GGA-PBEsol run on Pb4CdTe5 [C2/m], external pressure of 6 GPa finished: volume = 29.0 Å³/atom
GGA-PBEsol run on Nb2PtPd3 [Pmm2] finished: formation energy = -0.54 eV/atom
PBEsol with spin–orbit coupling run on SrBi3 [Pm-3m] finished: resistivity rise at 300 K = 0.34 % per K, resistivity at 77 K = 11 μΩ cm, resistivity of 8nm wire along best of three axes at 300 K = 64 μΩ cm, current weighted mean free path at 300 K = 3.7 nm, Drude lifetime at 300 K = 3.9 fs, electronic thermal conductivity by Wiedemann Franz at 300 K = 15 W/(m K)
r²SCAN run on RhPtCu6 [P4/mmm] finished: nearest neighbours (Cu–Cu) = 2.58 Å, nearest neighbours (Rh–Cu) = 2.58 Å, nearest neighbours (Pt–Cu) = 2.59 Å
r²SCAN run on SrFe2Ga9 [P6/mmm] finished: plasma frequency = 2.40 eV, rms Fermi velocity = 5.66 ×10⁵ m/s, resistivity times mean free path = 52.7 ×10⁻¹⁶ Ω m², lowest plasma frequency = 2.25 eV, highest plasma frequency = 2.68 eV, resistivity times mean free path along best axis = 33.1 ×10⁻¹⁶ Ω m²
r2SCAN+rVV10 run on Sc4GeTe4 [C2/m], 300 K finished: frequency below which heat is carried in 100 nm grains (50%) = 60 cm-1, frequency below which heat is carried in 100 nm grains (90%) = 128 cm-1
HSE run on MgZn3S4 [P-43m], vacant zinc site (remark: further charges may be stable) finished: transition level above valence band (0/-2) = 1.25 eV, transition level below conduction band (0/-2) = 2.32 eV
r²SCAN run on Cu2B2Se3S [C2] finished: largest shear thickness coupling k2 = 0.4 %, largest clamped film e31f = 0.25 C/m², largest harvesting figure = 0.7 GPa
r2SCAN+U run on ScWMoO6 [P-31c] finished: field gradient Vzz (Mo) = 1.12 ×10²¹ V/m², field gradient's asymmetry (Mo) = 0.00, quadrupole coupling size (Mo) = 0.595 MHz, highest NQR line (Mo) = 0.178 MHz, field gradient Vzz (O) = 4.00 ×10²¹ V/m², field gradient's asymmetry (O) = 0.65
r²SCAN run on LiPdIn2 [Fm-3m] finished: reflectance (450 nm) = 68 %, reflectance (550 nm) = 59 %, reflectance (633 nm) = 53 %, reflectance (650 nm) = 51 %
r²SCAN run on CrMn2InN [P4/mmm] finished: permittivity at 633 nm (ε1) = -0.84, permittivity at 633 nm (ε2) = 18
HSE run on Li8Nb2O9 [P-1], gadolinium incorporated on the lithium sublattice, crystallographic site 2i, (x, y, z) = (0.29, 0.63, 0.05) (remark: 4f levels left out) finished: transition level above valence band (+2/+1) = 3.90 eV, transition level below conduction band (+2/+1) = 1.04 eV, transition level above valence band (+1/0) = 4.21 eV, transition level below conduction band (+1/0) = 0.73 eV
r2SCAN+rVV10 run on BaAu2SiTe4 [I222] finished: bulk modulus = 28 GPa
r²SCAN run on (1-20) Gd4Zr3O12 surface [P-1], outermost layer O, subsurface O and 2 O, from the bulk band edges finished: surface ionization energy = 6.25 eV
r2SCAN+rVV10 with HSE06 band edges run on CdS [P63mc], interstitial S, in the growth that favours it most finished: formation energy with Fermi level at valence band top (charge +2) = 0.65 eV, formation energy with Fermi level at valence band top (charge +1) = 0.91 eV, formation energy with Fermi level at valence band top (charge 0) = 1.52 eV, formation energy with Fermi level at valence band top (charge -2) = 5.97 eV
r2SCAN+rVV10 run on Mg2GeSe4 [I-4], (110) surface finished: surface energy = 0.74 J/m2
r2SCAN with spin–orbit coupling run on Ba2B10O17 [P-1], negative charge carriers (e⁻) finished: Seebeck coefficient at 900 K (doping 1e+18 per cm³) = -672 μV/K, Seebeck coefficient at 900 K (doping 1e+19 per cm³) = -474 μV/K, Seebeck coefficient at 900 K (doping 1e+20 per cm³) = -282 μV/K, Seebeck coefficient at 900 K (doping 1e+21 per cm³) = -121 μV/K
r²SCAN run on PdRhGeO6 [P4_2nm] finished: energy above hull = 39 meV/atom, cohesive energy = 4.42 eV/atom, density = 6.89 g/cm³
r²SCAN run on bixbyite In2O3 [Ia-3], C on O's site next to Ge on In's site finished: binding energy (positive if they attract) (C_O(+2) + Ge_In(+1) → C_O–Ge_In(+3)) = 0.95 eV
r2SCAN shifted to the HSE06 gap run on LiLa2AgO2Se2 [P-4m2] finished: refractive index at long wavelengths = 2.41, electronic permittivity = 5.81, refractive index at 589 nm = 2.55, birefringence at long wavelengths = 0.038, birefringence at 589 nm = 0.053, Abbe number = 13
r2SCAN+U and HSE06 run on CuCrV4O12 [C2] finished: highest polar longitudinal frequency = 977 cm-1
r2SCAN+rVV10 shifted to the HSE06 gap run on TlCuTiTe3 [P2_1/m] finished: refractive index at 589 nm (along b) = 3.96, refractive index at 589 nm (at 56° from a) = 4.55, refractive index at 589 nm (at 33° from c) = 4.33
r2SCAN+rVV10 shifted to the HSE06 gap run on B1 potassium iodide finished: refractive index at long wavelengths = 1.72, electronic permittivity = 2.97, refractive index at 589 nm = 1.76, Abbe number = 27, onset of direct absorption at 1 per μm = 5.04 eV, calculated onset above band gap = 0.01 eV; vs experiment: refractive index 1.677 (cubic, at 589 nm, 298 K), electronic permittivity 2.69 (NaCl structure, square of refractive index)
r2SCAN+rVV10 run on C10H24N2NiO6 [C2] finished: effective density of valence states at 300 K = 1.6e+20 per cm³, distance to the next valence band of its spin = 0.52 eV, distance to the valence top of the other spin = 0.39 eV